Calculated properties

r²SCAN predicts that La4Ge2Bi in I-42d has a convex hull distance ΔE_hull of 21 meV atom⁻¹, an atomisation energy per atom of 4.69 eV/atom, a N(EF) of 0.66 per eV per atom, a γ_bare of 10.92 mJ/(mol K²), a D_calc of 6.89 g/cc and a formation energy per atom including spin-orbit coupling of -1.008 eV/atom.
PBEsol+DMFT predicts that Co2PtPdCuSi in Pmm2 (1 + 1 superlattice) has a linear specific heat coefficient γ of 50.220 mJ/(mol K²).
r²SCAN predicts that ZnLaPO in R-3m has a heat capacity at constant volume (50 K) of 21.6 J/(mol K), a heat capacity at constant volume (100 K) of 50.8 J/(mol K), a heat capacity at constant volume (200 K) of 79.6 J/(mol K), a heat capacity at constant volume (298 K) of 89.2 J/(mol K), a heat capacity at constant volume (600 K) of 96.8 J/(mol K) and a heat capacity at constant volume (1000 K) of 98.8 J/(mol K).
r²SCAN+rVV10 gives amorphous Si53Al47 oxynitride with 22% N (remark: a learned potential made the glass) a vibrational entropy S_vib at 300 K of 1.55 k_B per atom and a ZPVE of 100 meV atom⁻¹.
GGA-PBEsol predicts that Sr2BrCl3 in P-4m2 has a mean clamped-ion dielectric constant of 3.123, an average linear thermal expansion coefficient at 300 K of 24.19 ppm/°C, a Grüneisen constant γ at 300 K of 1.895, an isobaric heat capacity Cp at T = 300 K of 150.96 J/(mol K), an entropy at 298.15 K of 243.54 J/(mol K) and a long-wavelength index of refraction (isotropic average) of 1.767.
r²SCAN predicts that rock-salt CaSe has an average linear thermal expansion coefficient at 300 K of 14.01 ppm/°C, a Grüneisen constant γ at 300 K of 1.458, an isobaric heat capacity Cp at T = 300 K of 48.40 J/(mol K) and an entropy at 298.15 K of 68.96 J/(mol K). In experiments on CaSe (Fm-3m), the heat capacity is 48.1 J/(mol K) (B1, 298.15 K) and the standard entropy is 67 J/(mol K) (single crystal, 298 K).
PET-OMAD-S (machine-learned potential) gives HgBeS2 in R3m an entropy at 298.15 K of 119.40 J/(mol K).
r²SCAN predicts that AlTaMn2 in P4/mmm has a convex hull distance ΔE_hull of 82 meV atom⁻¹, an atomisation energy per atom of 4.66 eV/atom, a N(EF) of 0.59 per eV per atom, a γ_bare of 5.52 mJ/(mol K²), a D_calc of 8.88 g/cc and a formation energy per atom including spin-orbit coupling of -0.163 eV/atom.
r²SCAN gives Al5GaCo6 in Cmmm a convex hull distance ΔE_hull of 0.0 meV atom⁻¹, an atomisation energy per atom of 4.58 eV/atom, a N(EF) of 0.19 per eV per atom, a γ_bare of 5.4 mJ/(mol K²) and a D_calc of 6.76 g/cc.
r²SCAN gives Sn5InY8 in I-4 a convex hull distance ΔE_hull of 39 meV atom⁻¹, an atomisation energy per atom of 4.50 eV/atom, a N(EF) of 0.54 per eV per atom, a γ_bare of 17.6 mJ/(mol K²), a D_calc of 5.85 g/cc and a formation energy per atom including spin-orbit coupling of -0.817 eV/atom.
r²SCAN+rVV10 predicts that HfAg3NaSe4 in P-43m has a heat capacity at constant volume (50 K) of 101.7 J/(mol K), a heat capacity at constant volume (100 K) of 169.2 J/(mol K), a heat capacity at constant volume (200 K) of 207.0 J/(mol K), a heat capacity at constant volume (298 K) of 216.0 J/(mol K), a heat capacity at constant volume (600 K) of 222.3 J/(mol K) and a heat capacity at constant volume (1000 K) of 224.1 J/(mol K).
r²SCAN predicts that SnGa2Pd5 in I4/mcm has a convex hull distance ΔE_hull of 44 meV atom⁻¹, an atomisation energy per atom of 4.25 eV/atom, a N(EF) of 0.34 per eV per atom, a γ_bare of 6.40 mJ/(mol K²), a D_calc of 10.52 g/cc and a formation energy per atom including spin-orbit coupling of -0.561 eV/atom.
r²SCAN gives Rh3Sc2Si5 in Ibam a convex hull distance ΔE_hull of 20 meV atom⁻¹, an atomisation energy per atom of 5.68 eV/atom, a N(EF) of 0.37 per eV per atom, a γ_bare of 8.7 mJ/(mol K²) and a D_calc of 5.80 g/cc.
PBEsol+DMFT gives Ni3Co3V in P63/m a linear specific heat coefficient γ of 100.38 mJ/(mol K²).
r²SCAN gives GaFe4Ta3 in R-3m a convex hull distance ΔE_hull of 77 meV atom⁻¹, an atomisation energy per atom of 5.78 eV/atom, a N(EF) of 0.40 per eV per atom, a γ_bare of 7.52 mJ/(mol K²), a D_calc of 12.62 g/cc and a formation energy per atom including spin-orbit coupling of -0.112 eV/atom.
r²SCAN gives Sc2MgRh5B2 in P4/mbm a convex hull distance ΔE_hull of 0.0 meV atom⁻¹, an atomisation energy per atom of 5.81 eV/atom, a N(EF) of 0.39 per eV per atom, a γ_bare of 9.3 mJ/(mol K²) and a D_calc of 8.06 g/cc.
r²SCAN predicts that In2HfSc9 in P4/mmm has a convex hull distance ΔE_hull of 52 meV atom⁻¹, an atomisation energy per atom of 4.15 eV/atom, a N(EF) of 0.74 per eV per atom, a γ_bare of 20.9 mJ/(mol K²), a D_calc of 4.79 g/cc and a formation energy per atom including spin-orbit coupling of -0.205 eV/atom.
r²SCAN gives GaCo3Zr2 in P63/mmc a convex hull distance ΔE_hull of 44 meV atom⁻¹, an atomisation energy per atom of 5.08 eV/atom, a N(EF) of 0.49 per eV per atom, a γ_bare of 6.90 mJ/(mol K²) and a D_calc of 8.08 g/cc.
PBEsol+DMFT predicts that GaFeZr2C in P4/mmm (remark: not the ground state) has a linear specific heat coefficient γ of 22.905 mJ/(mol K²).
r²SCAN predicts that Y2NiPd in P21/m has a convex hull distance ΔE_hull of 11 meV atom⁻¹, an atomisation energy per atom of 4.88 eV/atom, a N(EF) of 0.70 per eV per atom, a γ_bare of 6.64 mJ/(mol K²) and a D_calc of 6.73 g/cc.
PBEsol+DMFT gives the (100) Ni5Pd2Pt2 surface in C2/m (10.4 Å slab) a linear specific heat coefficient γ of 119.34 mJ/(mol K²).
PET-OMAD-S (machine-learned potential) gives Ti2Sc2O7 in C2/m an average linear thermal expansion coefficient at 300 K of 0.598 ppm/°C, a Grüneisen constant γ at 300 K of 0.100, an isobaric heat capacity Cp at T = 300 K of 206.0 J/(mol K) and an entropy at 298.15 K of 195.7 J/(mol K).
PBEsol+DMFT gives La3IrNi2Pb3 in P-62m a linear specific heat coefficient γ of 12.312 mJ/(mol K²).
PBEsol+DMFT predicts that the (001) Cu2Co surface in P2/m (12.3 Å slab) has a linear specific heat coefficient γ of 40.26 mJ/(mol K²).
r²SCAN, harmonic, at constant volume gives Zr3Li5S8 in R-3m an isochoric heat capacity at 298 K from r2SCAN harmonic lattice dynamics of 362 J/(mol K).
r²SCAN predicts that Pd3Sn with 5/15 of the Pd sublattice occupied by Au (remark: it fails the test of stability) has a relative formation volume ΔVf/V_elements of -10.21 %, a formation enthalpy of -0.3794 eV/atom and an E(compound) − E(competing phases) of 0.0542 eV/atom.
r²SCAN predicts that CrGe in Amm2 has a convex hull distance ΔE_hull of 57 meV atom⁻¹, an atomisation energy per atom of 3.64 eV/atom, a N(EF) of 0.55 per eV per atom, a γ_bare of 2.60 mJ/(mol K²) and a D_calc of 6.39 g/cc.
PBEsol+DMFT predicts that Pb2Co2Sr in I4/mmm has a linear specific heat coefficient γ of 11.230 mJ/(mol K²).
r²SCAN+rVV10 predicts that Bi3Sr6O2 in I4/mmm has a convex hull distance ΔE_hull of 71 meV atom⁻¹, an atomisation energy per atom of 4.05 eV/atom, a N(EF) of 0.47 per eV per atom, a γ_bare of 12.2 mJ/(mol K²), a D_calc of 5.83 g/cc and a formation energy per atom including spin-orbit coupling of -1.788 eV/atom.
PBEsol+DMFT predicts that B19 RhMo has a linear specific heat coefficient γ of 3.944 mJ/(mol K²).
PBEsol+DMFT gives Ga12Mn in Im-3 a linear specific heat coefficient γ of 14.53 mJ/(mol K²).
PET-MAD, harmonic, on a structure that the potential relaxed and DFT didn't predicts that In2WN4 in Cmcm has an upper-to-lower edge frequency ratio of the lowest phonon band gap (machine-learning potential, 1 if no gap) of 1.03, a vibrational zero-point energy calculated with a machine learning force field of 68.0 meV atom⁻¹ and a vibrational contribution to the entropy at T = 298 K (ML potential) of 151.9 J/(mol K).